First-principles data

crystal & symmetry & case & method & result \\
\hline
tetragonal Mg2SnGeP4 & No. 82 & p-type conduction & HSE06 + spin-orbit coupling & thermoelectric power at 600 K and a carrier density of 1e+18 cm⁻³ 641 μV/K; thermoelectric power at 600 K and a carrier density of 1e+19 cm⁻³ 445 μV/K; thermoelectric power at 600 K and a carrier density of 1e+20 cm⁻³ 261 μV/K; thermoelectric power at 600 K and a carrier density of 1e+21 cm⁻³ 113 μV/K \\
monoclinic Sr2PbZrO6 & No. 14 & - & r2SCAN & root-mean-square displacement of Sr along one axis at 0 K 0.041 Å; root-mean-square displacement of Pb along one axis at 0 K 0.027 Å; root-mean-square displacement of Zr along one axis at 0 K 0.032 Å; root-mean-square displacement of O along one axis at 0 K 0.061 Å \\
tetragonal Y5RhAu9 & No. 79 & - & phonons alone in r²SCAN, at 300 K & mean free path of conduction electrons at 300 K with the r2SCAN meta-GGA 13.0 nm \\
monoclinic Tl2PuGeSe4 & No. 10 & - & r²SCAN+rVV10 shifted to the HSE06 gap & calculated absorption threshold measured from the band-gap energy 0.16 eV; direct-transition absorption onset at α = 10 × 10⁴ cm⁻¹ 0.90 eV; α_direct at λ = 589 nm 15 per μm; maximum theoretical PV efficiency for a 0.5-micrometer-thick absorber (direct absorption only) 4.7 % \\